## La2SnS5 in Pbam
DFT-PBE results
volume of the unit cell: 365.2 Å³
number of atoms in the cell: 16